compound	symmetry	system	functional	result
YAgZnAl$_2$	I4mm	in the YCuZnAl$_2$ lattice	r²SCAN	lowest zone-center optical phonon frequency (negative if imaginary) 106.6 cm-1
Nb$_2$Mo$_3$Al	R$\bar{3}$m	-	PET-OMat-S (machine-learned potential)	lowest zone-center optical phonon frequency (negative if imaginary) 121.7 cm-1
SrCdSn	P6$_3$mc	-	PBEsol	lowest zone-center optical phonon frequency (negative if imaginary) 71.78 cm-1
MgTiO$_3$	Cmcm	in the MgSiO$_3$ lattice	HSE06	lowest zone-center optical phonon frequency (negative if imaginary) 64.20 cm-1
Ta2Pb	Cmcm	-	MACE-MPA-0 (machine-learned potential)	lowest zone-center optical phonon frequency (negative if imaginary) 43.23 cm-1
Au4Ag2ZnCd	I4/mmm	-	r²SCAN	lowest zone-center optical phonon frequency (negative if imaginary) 51.14 cm-1
BS	Fmm2	-	rVV10	lowest zone-center optical phonon frequency (negative if imaginary) 193.2 cm-1
Cd$_3$S$_2$Se	R3m	-	r²SCAN	lowest zone-center optical phonon frequency (negative if imaginary) 22.84 cm-1; mean phonon thermal conductivity κ$_{ph}$ at a temperature of 300 K 6.841 W m-1 K-1; lattice thermal conductivity κ$_⊥$ (normal to c) at 300 K 7.390 W m-1 K-1; κ$_L$ along the c axis at 300 K 5.744 W m-1 K-1; average lattice thermal conductivity of the isotopically pure crystal at 300 K 7.032 W m-1 K-1
BaVNiP$_2$	I$\bar{4}$m2	-	r²SCAN	lowest zone-center optical phonon frequency (negative if imaginary) 85.55 cm-1
SrZnGaGe$_2$	I$\bar{4}$m2	-	r²SCAN	lowest zone-center optical phonon frequency (negative if imaginary) 66.36 cm-1
In2Ga5P6Sb	R3m	-	PET-OMAD-S (machine-learned potential)	lowest zone-center optical phonon frequency (negative if imaginary) 23.73 cm-1
Sr$_4$NiPtCu$_2$P$_4$	Imm2	(001) in-plane biaxial strain of -2%	MACE-MPA-0 (machine-learned potential)	lowest zone-center optical phonon frequency (negative if imaginary) 69.70 cm-1
SrPt$_3$Cu$_2$	P6/mmm	-	PET-OMat-S (machine-learned potential)	lowest zone-center optical phonon frequency (negative if imaginary) 69.25 cm-1
Rb$_2$PdH$_6$	Fm$\bar{3}$m	-	PBEsol	lowest zone-center optical phonon frequency (negative if imaginary) 74.94 cm-1
Sc$_6$TeSe$_4$	C2/m	-	PBEsol	lowest zone-center optical phonon frequency (negative if imaginary) 51.12 cm-1
Zn$_4$HgS$_2$Te$_3$	Cm	-	Stillinger-Weber (force field)	lowest zone-center optical phonon frequency (negative if imaginary) 53.97 cm-1